Computed values

compound  symmetry  functional  remark  result
Ti3Ru3BP2  P-62m  PET-OMat-S (machine-learned potential)  -  unit-cell volume 117.1 Å³; number of atoms in the cell 9; volume per atom 13.01 Å³
Ga1 Mg4 Pb1  Imma, No. 74  PBEsol  -  unit-cell volume 1170 Å³; number of formula units Z 8
Ag1 Cd1 Ga1 S3  Cm, No. 8  r2SCAN  -  unit-cell volume 273.8 Å³; number of atoms in the cell 12
Cd1 O6 Sr2 U1  P2₁/c, No. 14  r2SCAN  -  unit-cell volume (20 atoms) 300.2 Å³
Ge3 N8 Si3  R-3m, No. 166  PBE  -  unit-cell volume (hexagonal axes) 390.5 Å³; number of atoms in the cell 42; volume per atom 9.298 Å³
Al4Zr3O12  R-3  PBEsol  -  unit-cell volume (hexagonal axes) 597.0 Å³; number of formula units Z 3
Ga2AlPAs2  Cm  vdW-DF-cx  -  unit-cell volume (Z = 2) 271.6 Å³; volume per atom 22.63 Å³
Mo1 Ru3  P6₃/mmc, No. 194  PBEsol  -  unit-cell volume 109.7 Å³; number of atoms in the cell 8; volume per atom 13.72 Å³
S1 Sb2 Se2  Cm, No. 8  HSE06+D3  -  unit-cell volume (Z = 2) 262.3 Å³; volume per atom 26.23 Å³
Fe1 Ir1 Na1 O6 Sr1  R3, No. 146  r2SCAN+U  -  unit-cell volume (hexagonal axes) 349.2 Å³; number of formula units Z 3
half-Heusler LiCdP  -  optB88-vdW  -  unit-cell volume (12 atoms) 234.9 Å³
antifluorite Rb₂S  -  r2SCAN+D3(BJ)  -  unit-cell volume (Z = 4) 458.5 Å³
Cl9 Co1 Cu2 Rb3  P-3m1, No. 164  r2SCAN+U  -  unit-cell volume 348.8 Å³; number of atoms in the cell 15
Ba1 C1 O3  R3m, No. 160  HSE06  -  unit-cell volume (hexagonal axes, Z = 3) 229.0 Å³; volume per atom 15.27 Å³
Cd3 Hg1 Mg1 Se5  R3m, No. 160  LDA  -  unit-cell volume (hexagonal axes, 30 atoms) 820.3 Å³
Ni1 Pd1 Pt10  P2/m, No. 10  CHGNet 0.3.0 (machine-learned potential)  doubtful: it relaxed to a cell whose proportions differ from the given one's by over 8%  unit-cell volume (Z = 1) 186.7 Å³
Ga3AlSb4  Cc  PBEsol  -  unit-cell volume (32 atoms) 917.3 Å³
Se2 Si1  P6₂22, No. 180  r2SCAN  -  unit-cell volume 285.7 Å³; number of formula units Z 3
HfCl4  P2/c  LDA  -  unit-cell volume (10 atoms) 241.2 Å³
Co4 Cu1 Y5  P4/mmm, No. 123  PET-OMat-S (machine-learned potential)  -  unit-cell volume 192.0 Å³; number of formula units Z 1; volume per atom 19.20 Å³
Mo1 Pd1 Te4  P2₁/c, No. 14  PBEsol  -  unit-cell volume (Z = 2) 282.4 Å³
SrCuGe2Si  I4mm  N12  -  unit-cell volume (10 atoms) 184.0 Å³
PbSb2O6-type NiSb₂O₆  -  r2SCAN  -  unit-cell volume (9 atoms) 102.4 Å³
ScNiSn  P-62m  r2SCAN  -  unit-cell volume 157.9 Å³; number of atoms in the cell 9
BaZn(SeO3)2  P21/c  r2SCAN  -  unit-cell volume (Z = 4) 657.2 Å³; volume per atom 16.43 Å³
Pd1 S2  Cc, No. 9  r2SCAN+rVV10  -  unit-cell volume (24 atoms) 469.2 Å³
Cr1 N5 Ta2 V2  P3m1, No. 156  PBEsol  -  unit-cell volume 92.69 Å³; number of atoms in the cell 10; volume per atom 9.269 Å³
Co5 Ga6  Immm, No. 71  r2SCAN  -  unit-cell volume 272.8 Å³; number of atoms in the cell 22
S1 Se1 Sn1  P2/m, No. 10  PBE+D3(BJ)  -  unit-cell volume (6 atoms) 144.6 Å³; volume per atom 24.10 Å³
Ga2 Ni1 Rh3  Cmmm, No. 65  HSE06  -  unit-cell volume 158.5 Å³; number of atoms in the cell 12
Fe1 O3 Rh1  R3m, No. 160  r2SCAN+U  -  unit-cell volume (hexagonal axes) 161.1 Å³; number of formula units Z 3
Ca2 Co1 O4  Fd-3m, No. 227  r2SCAN+U  -  unit-cell volume 737.5 Å³; number of atoms in the cell 56; volume per atom 13.17 Å³